Simulation summary

We ran DFT-r2SCAN on GaZnN2 (P3m1, trigonal) and found that its cell volume (Z = 18) is 899.3 Å³ and its volume per atom is 12.49 Å³.

When LiNbO3-type SnZnO3 is calculated with DFT-r2SCAN, the cell volume (hexagonal axes, Z = 6) is 337.2 Å³.

When rock-salt ScO is calculated with DFT-r2SCAN, the unit-cell volume is 87.76 Å³ and the number of atoms in the cell is 8.

When CoMnYGe2 (F222, orthorhombic) is calculated with PET-OMat-S (machine-learned potential), the unit cell volume (20 atoms) is 331.7 Å³.

We ran DFT-PBEsol on InNbHf2 (Cmcm, orthorhombic) and found that its volume of the conventional unit cell is 320.4 Å³, its number of atoms in the cell is 16 and its volume per atom is 20.02 Å³.

We ran DFT-PBEsol on Ta2Ca3O8 (C2/m, monoclinic) (remark: doubtful: two programs disagree under PBEsol) and found that its volume of the unit cell is 374.4 Å³ and its number of formula units Z is 2.

When SnBa2S4 (P21/c, monoclinic) is calculated with DFT-HSE06, the cell volume V is 821.8 Å³ and the number of atoms in the cell is 28.

When ZrAg3NaSe4 (P-43m, cubic) is calculated with DFT-PBEsol, the volume of the conventional unit cell (9 atoms) is 241.5 Å³.

We ran DFT-PBEsol on ordered Cs0.5K0.5LiTe (P4mm, tetragonal) and found that its unit cell volume is 192.4 Å³, its number of atoms in the cell is 6 and its volume per atom is 32.07 Å³.

We ran DFT-PBEsol on Nb6AsP5 (Imm2, orthorhombic) and found that its cell volume (24 atoms) is 379.2 Å³ and its volume per atom is 15.80 Å³.

When FeRuNaP2 (I-4m2, tetragonal) is calculated with DFT-PBEsol, the unit cell volume (Z = 2) is 143.4 Å³.

We ran PET-OMat-S (machine-learned potential) on PbGe3SSe3 (Cm, monoclinic) and found that its unit-cell volume is 401.9 Å³ and its number of atoms in the cell is 16.